Calculated properties

NiCoRuSi6 (space group Imm2)
functional: r²SCAN+rVV10
remark: doubtful: it includes the strain energy of another functional's geometry
formation energy: -0.4 eV/atom

ordered ZnTe0.5Se0.5 (space group P-4m2), antisite Se on the Zn sublattice (Se_{Zn})
functional: r²SCAN+rVV10 with HSE06 band edges
remark: further charges may be stable
emission width at 300 K (hole capture at charge -2): 0.31 eV

CuBaO2 (space group Cmmm), +1.6% [010] uniaxial strain
functional: PET-MAD-S 1.6 (machine-learned potential)
volume: 15 Å³/atom

GaPTeSe3 (space group P1)
functional: r²SCAN+rVV10 and r²SCAN
largest shear thickness coupling k2: 2.6 %
largest clamped film e31f: 0.25 C/m²
largest harvesting figure: 0.67 GPa

Sr2ZnAl (space group R3m)
functional: r²SCAN+rVV10
volume: 35 Å³/atom

Pb2SeS3 (space group Fmm2)
functional: PET-MAD-S 1.6 (machine-learned potential)
shear modulus (Hill average): 23.71 GPa
Young's modulus (Hill average): 61.43 GPa
highest zone-centre vibration of the computed cell: 440.5 cm⁻¹
Poisson's ratio (Hill average): 0.295
longitudinal speed of sound in a polycrystal: 3.525 km/s
transverse speed of sound in a polycrystal: 1.900 km/s

ZrHfSi (space group Fmmm)
functional: r2SCAN meta-GGA
mean Bader charge (Hf): 0.72 e
mean Bader charge (Zr): 0.95 e
mean Bader charge (Si): -1.66 e

Al6Mg5O14 (space group P2/m)
functional: r2SCAN meta-GGA
calculated least direct gap: 5.02 eV

cubic LaS (100) grown on hexagonal Ti2InN (10-10)
functional: r²SCAN+rVV10
work of separation: 0.655 J/m²
shortest distance across: 2.81 Å
contact potential: -1.90 eV

Ir5TaSc2B2 (space group P4/mbm)
functional: r2SCAN meta-GGA
formation energy: -0.9 eV/atom

a-Si0.44H0.3C0.19O0.07 (ρ = 2.209 g/cm³)
functional: r²SCAN+rVV10
remark: a learned potential made the glass
mean Born charge (C): -2.54 e
mean Born charge (H): -0.51 e
mean Born charge (O): -2.25 e
mean Born charge (Si): 1.80 e

Pd3S (space group Cmcm)
functional: r2SCAN meta-GGA
remark: metallic, and in good metals electrons carry most of the heat
electronic thermal conductivity by Wiedemann Franz at 300 K: 24 W/(m K)
bulk over shear modulus: 2.96
longitudinal sound speed: 4.44 km/s
transverse sound speed: 2.14 km/s
mean sound speed: 2.41 km/s
Debye temperature: 286 K
minimum lattice thermal conductivity: 0.77 W/(m K)

monoclinic ZrO2 (space group P21/c), F on O's site next to F on O's site
functional: PBE0
binding energy (positive if they attract) (F_O(+1) + F_O(+1) → F_O–F_O(+2)): -0.17 eV
binding energy (positive if they attract) (F_O(0) + F_O(+1) → F_O–F_O(+1)): 0.09 eV
binding energy (positive if they attract) (F_O(0) + F_O(0) → F_O–F_O(0)): 0.14 eV

PdScSb (space group P6_3mc)
functional: r2SCAN meta-GGA
colour CIELAB (L*): 74
colour CIELAB (a*): 0.00
colour CIELAB (b*): -4
colour CIELAB (C*): 4

PtSrSb2 (space group Cmcm)
functional: r²SCAN+rVV10
elastic constant (C11): 92.1 GPa
elastic constant (C12): 53.5 GPa
elastic constant (C13): 46.7 GPa
elastic constant (C22): 121 GPa
elastic constant (C23): 60.6 GPa
elastic constant (C33): 113 GPa

a-S0.48Si0.24Ge0.22Te0.06
functional: r²SCAN+rVV10
remark: a learned potential made the glass; this method failed its lab check; its conductivities tend to be low
Allen-Feldman thermal conductivity at 300 K: 0.208 W/(m K)
thermal diffusivity at 300 K: 0.158 mm²/s

Sn2Ni2Nd (space group P4/nmm)
functional: r2SCAN meta-GGA
states at Fermi level with spin-orbit coupling: 0.57 per eV per atom

Ag2BaSiSe3S (space group P1)
functional: r²SCAN+rVV10
energy above hull: 8 meV/atom
cohesive energy: 4.03 eV/atom
density: 5.40 g/cm³

ScCuSrTe3 (space group P2_1/m)
functional: r²SCAN+rVV10
mean Bader charge (Sr): 1.47 e
mean Bader charge (Cu): 0.15 e
mean Bader charge (Sc): 1.70 e
mean Bader charge (Te): -1.11 e

InTe (space group Fm-3m), shear strain of +1.5% between the [001] and [110] directions
functional: HSE06 hybrid DFT
density of states within about 0.2 eV of the Fermi level: 0.458 states/eV per atom
mean Fermi velocity: 9.848 10⁵ m/s
energy relative to the unstrained cell: 0.320 meV/atom
shear stress: 0.180 GPa

CuSrN (space group P4_2/mmc), in the unit cell of CaCuN
functional: HLE17
calculated band gap: 0.5 eV

AlB3N3P (space group P-6m2)
functional: r²SCAN-L
onset of strong absorption (10 per μm): 2.327 eV
reflectance at 589 nm: 25.98 %
refractive index at 589 nm: 3.067
extinction coefficient at 589 nm: 0.186
refractive index at 193 nm: 2.109
extinction coefficient at 193 nm: 1.561

YFrSe2 (space group R-3m)
functional: r²SCAN+rVV10
electrons per atom (filled shells, Y 4d): 1.7
electrons per atom (filled shells, Se 4p): 4.9
band centre from the valence band top (filled shells, Se 4p): -1.45 eV

RbNa2MnCl6 (space group P1)
functional: r²SCAN+U+rVV10
nearest neighbours (Mn–Cl): 2.32 Å
nearest neighbours (Na–Cl): 2.63 Å
nearest neighbours (Rb–Cl): 3.08 Å